DFT results

Zr<sub>2</sub>NbB<sub>6</sub> in P6/mmm, spin-orbit: if heavy by r2SCAN meta-GGA -> minimum over directions of the phonon-limited resistivity ρ at 300 K (r2SCAN, with SOC correction if any) 7.21 uOhm cm, r2SCAN electrical resistivity anisotropy ratio (max/min, including any SOC correction) 1.10, phonon-limited electrical resistivity at 77 K from the Ziman formula 0.58 uOhm cm, temperature coefficient of the phonon-limited resistivity at 300 K (r2SCAN, with any spin-orbit correction) 0.474 % per K, Drude momentum relaxation time of electrons at 300 K in r2SCAN, with any spin-orbit coupling correction included 15.2 fs, bare plasma frequency from the r2SCAN functional, after any correction for spin-orbit effects 6.57 eV
SrNi<sub>3</sub>Ga<sub>2</sub> in P6/mmm by r2SCAN meta-GGA -> minimum over directions of the phonon-limited resistivity ρ at 300 K (r2SCAN, with SOC correction if any) 5.42 uOhm cm